Calculated properties

r2SCAN+rVV10 gives Lu6IrBr10 (space group P-1, No. 2) a valence band effective density of states N_v at 300 K of 1.4e+20 per cm³, an energy offset ΔE to the next same-spin valence band of 0.10 eV and an absolute VBM↑–VBM↓ separation of 0.01 eV. r2SCAN meta-GGA gives KNaGdNbO5 (space group P4/nmm, No. 129) a valence band effective density of states N_v at 300 K of 5.9e+19 per cm³, an energy offset ΔE to the next same-spin valence band of 0.63 eV and an absolute VBM↑–VBM↓ separation of 0.58 eV. r2SCAN+U predicts that MgZn4Co6O16 (space group Cm, No. 8) has a valence band effective density of states N_v at 300 K of 1.3e+21 per cm³, an energy offset ΔE to the next same-spin valence band of 0.00 eV and an absolute VBM↑–VBM↓ separation of 0.01 eV. r2SCAN meta-GGA gives LiNpSe2 (space group R-3m) a valence band effective density of states N_v at 300 K of 2.7e+19 per cm³, an energy offset ΔE to the next same-spin valence band of 0.18 eV and an absolute VBM↑–VBM↓ separation of 1.69 eV.